DFT results

Formula & Symmetry & Case & Method & Result \\
\hline
Fe$_5$W(PO$_4$)$_6$ & P1, triclinic & - & r2SCAN+U & sizes of spin moments (with spin-orbit coupling, W) 0.42 μB; net spin moment (with spin-orbit coupling) 12.04 μB per formula unit \\
Na$_2$AcTcN$_4$ & Pmn2$_1$, orthorhombic & - & r²SCAN & mean Bader charge (Na) 0.85 e; mean Bader charge (Ac) 2.10 e; mean Bader charge (Tc) 1.95 e; mean Bader charge (N) -1.44 e \\
Ag3Au7Zn2 & P2/m & - & r²SCAN & unscreened plasma energy of free electrons 6.49 eV; least unscreened plasma energy over polarisations 4.81 eV; plasmonic quality −ε1/ε2 at 633 nm 2.1; sunlight absorbed by an opaque piece 22 %; daylight through a 10 nm film 41 %; width of hyperbolic range 0.00 eV \\
Cs$_2$SrMg$_2$S$_4$ & C2/m, monoclinic & - & PBEsol & lowest optical phonon at the zone centre (negative if imaginary) 39.07 cm⁻¹; mean electronic relative permittivity 4.070; long-wavelength refractive index (mean over directions) 2.017 \\
SrLa$_2$HfO$_6$ & R3, rhombohedral & holes & r2SCAN + spin-orbit coupling & Seebeck coefficient at 600 K (doping 1e+18 per cm³) 817 μV/K; Seebeck coefficient at 600 K (doping 1e+19 per cm³) 618 μV/K; Seebeck coefficient at 600 K (doping 1e+20 per cm³) 420 μV/K; Seebeck coefficient at 600 K (doping 1e+21 per cm³) 223 μV/K \\
DyGa3 & R-3m & - & r²SCAN & electrons per atom (filled shells, Dy 5d) 2.4; band centre from the Fermi level (filled shells, Dy 5d) -2.67 eV; electrons per atom (filled shells, Ga 4s) 1.1; band centre from the Fermi level (filled shells, Ga 4s) -6.25 eV; electrons per atom (filled shells, Ga 4p) 2.0; band centre from the Fermi level (filled shells, Ga 4p) -3.47 eV \\
La$_2$FeInO$_6$ & P2$_1$/c, monoclinic & - & r2SCAN+U & electrons per atom (filled shells, La 5d) 1.1; band centre from the valence band top (filled shells, La 5d) -2.89 eV; electrons per atom (filled shells, La 4f) 0.2; band centre from the valence band top (filled shells, La 4f) -2.05 eV; electrons per atom (filled shells, Fe 3d) 5.6; band centre from the valence band top (filled shells, Fe 3d) -5.79 eV \\
Ca$_4$NS & P2/m, monoclinic & - & r2SCAN+rVV10 & electrons outside the atoms per formula unit 1.09 \\
Li$_3$Cu$_2$F$_7$ & Cmc2$_1$, orthorhombic & - & HSE06 & sizes of the largest moments within atomic spheres (Cu) 0.82 μB \\
Ge$_8$Te$_7$Se (11$\bar{2}$0) & R3m, rhombohedral & - & r2SCAN+rVV10 & surface semilocal ionisation energy 4.58 eV; surface semilocal electron affinity 4.15 eV \\
Al3BN2P2 & P-4m2 & +2.4% biaxial strain in the (001) plane, other dimensions held & GW (G0W0 from PBE) & computed smallest direct gap 1.468 eV \\
Sr$_2$Au$_5$Ga$_3$ & Ibam, orthorhombic & - & r²SCAN & resistivity times mean free path along worst axis 24.4 ×10⁻¹⁶ Ω m² \\
Rb2TiF8 & C2/m & - & r2SCAN shifted to the HSE06 gap & refractive index at 589 nm (at 14° from a) 1.42; refractive index at 589 nm (along b) 1.44; refractive index at 589 nm (at 14° from c) 1.50 \\
cubic MgAl$_2$O$_4$(111)/hexagonal WSe$_2$(0001) & - & - & r2SCAN+rVV10 & work of separation 0.742 J/m²; shortest distance across 2.41 Å; interface dipole -0.305 eV \\
delafossite PtCoO$_2$(01$\bar{1}$2)/cubic BP(111)B & - & - & r2SCAN+rVV10 & shortest distance across 1.44 Å; interface dipole -0.16 eV \\
C7H5Br2NS & P21/c & - & r2SCAN+rVV10 & volume 13.6 Å³/atom \\